We ran DFT-LDA on CdHgBr$_4$ (space group P$\bar{4}$m2) and found that its conventional cell volume is 184.2 Å³ and its number of formula units Z is 1. We ran DFT (r2SCAN) on SrLaTi$_2$O$_6$ (space group I$\bar{4}$2m) and found that its conventional cell volume is 240.9 Å³, its number of atoms in the cell is 20 and its volume per atom is 12.04 Å³. We ran r2SCAN+rVV10 on FeTa2S5 (space group Cmcm) and found that its conventional cell volume is 632.3 Å³ and its number of formula units Z is 4. When BaSrBiS₄ (space group P1̄) is calculated with r2SCAN+rVV10, the conventional cell volume (14 atoms) is 391.7 Å³ and the volume per atom is 27.98 Å³. When Pd$_3$Ag$_4$ (space group R$\bar{3}$m) is calculated with DFT (r2SCAN), the conventional cell volume (hexagonal axes, 21 atoms) is 338.9 Å³. We ran rVV10 on C$_4$H$_4$As$_8$ (space group P2$_1$/c) and found that its conventional cell volume is 593.6 Å³ and its number of atoms in the cell is 32. We ran r2SCAN+D4 on MgCdS$_2$ (space group P$\bar{4}$m2) and found that its conventional cell volume is 94.89 Å³ and its number of formula units Z is 1. We ran DFT (r2SCAN) on Y$_8$ZrN$_{11}$ (space group P4/mmm) and found that its conventional cell volume is 299.6 Å³ and its number of formula units Z is 1. We ran DFT (PBEsol) on LaPd$_2$Sn (space group R$\bar{3}$m) and found that its conventional cell volume (hexagonal axes) is 259.3 Å³ and its number of formula units Z is 3. When rhombohedral molybdenum disulphide is calculated with DFT-LDA, the conventional cell volume (hexagonal axes, 9 atoms) is 151.5 Å³. We ran MS1 on PbSnS2 (space group P4/mmm) and found that its conventional cell volume is 103.0 Å³, its number of formula units Z is 1 and its volume per atom is 25.76 Å³. We ran DFT (PBE) on KSrCO$_3$F (space group P$\bar{6}$m2) and found that its conventional cell volume is 117.1 Å³ and its number of formula units Z is 1.